DFT results

Crystal  Space group  Case  Method  Remark  Result
GaN  -  v_Ga–Al_Ga center  DFT-HSE06  another spin is within 0.1 eV  μ_spin(q = +1) 0 μ_B; μ_spin(q = 0) 3 μ_B
CuAu-type In0.5Ga0.5As  -  v_Ga–Sn_In center, an ordered alloy  DFT-HSE06  Sn_In–v_Ga can rearrange into a lower defect  μ_spin(q = -1) 1 μ_B; μ_spin(q = -2) 0 μ_B
ordered Hf0.5Zr0.5O2  Pc  v_Zr–W_Hf center, an ordered alloy  DFT-HSE06  the host may rearrange around W_Hf–v_Zr(+1); a level of W_Hf–v_Zr may be missing  μ_spin(q = +1) 1 μ_B
4H-SiC  P63mc  Mg on Si's site  DFT-HSE06  -  μ_spin(q = +1) 3 μ_B; μ_spin(q = 0) 2 μ_B; μ_spin(q = -1) 1 μ_B; μ_spin(q = -2) 0 μ_B
zircon-type HfSiO4  -  v_Si–Ti_Hf center  DFT-HSE06  the host may rearrange around Ti_Hf–v_Si(-5); Ti_Hf–v_Si(-5) may not be converged; Ti_Hf–v_Si can rearrange into a lower defect  μ_spin(q = -5) 1 μ_B
monoclinic ZrO2  -  Sr_Zr–Ca_Zr center  DFT-HSE06  the host may rearrange around Ca_Zr–Sr_Zr(+1); a lower state of Ca_Zr–Sr_Zr(+1) may be missing  μ_spin(q = +1) 1 μ_B
alpha-quartz SiO2  P3221  F on O's site next to interstitial H  DFT-HSE06  -  μ_spin(q = +2) 0 μ_B; μ_spin(q = 0) 0 μ_B; μ_spin(q = -2) 0 μ_B
Si  -  C_i  DFT-HSE06  -  μ_spin(q = +1) 1 μ_B; μ_spin(q = 0) 0 μ_B; μ_spin(q = -1) 1 μ_B